{"formula": "InGaAs2O8", "sg": "P-1", "xc": "SG4", "computed energy gap [eV]": 0.74}
{"formula": "InGa2Se3", "sg": "C2/m", "case": "lattice parameters set to InGa2Te3 values", "xc": "PBEsol+D3(BJ)", "computed energy gap [eV]": 0.42}
{"formula": "Ta8Ru", "sg": "I4/mmm", "case": "+1.5% isotropic strain within the (100) plane", "xc": "r2SCAN", "computed energy gap [eV]": 0.00}
{"formula": "ZnSnSbAs", "sg": "Cc", "xc": "HSE06", "computed energy gap [eV]": 0.51}
{"formula": "SnNb2O6", "sg": "C2/c", "xc": "GW (G0W0 from r2SCAN)", "computed energy gap [eV]": 3.07, "experimental value": "optical gap = 2.3 eV (powder, diffuse reflectance)"}
{"formula": "CdAlB4", "sg": "Immm", "case": "lattice parameters set to MgAlB4 values", "xc": "HSE06", "computed energy gap [eV]": 0.00}
{"formula": "BaCaAl4O8", "sg": "Imm2", "xc": "HSE06", "computed energy gap [eV]": 6.34}
{"formula": "Rb3LuSc2Po6", "sg": "C2/m", "xc": "LC-ωPBE", "computed energy gap [eV]": 5.61}
{"formula": "LiMgAl3H12", "sg": "P21/c", "xc": "HSE06", "computed energy gap [eV]": 6.18}
{"formula": "Ti3Co7", "sg": "C2/m", "case": "at 10 GPa", "xc": "HSE06", "computed energy gap [eV]": 0.00}
{"formula": "Ge2NbO6", "sg": "C2/c", "xc": "r2SCAN", "computed energy gap [eV]": 2.26}
{"formula": "Hf3ZrB2S2", "sg": "P3m1", "xc": "WC", "computed energy gap [eV]": 0.00}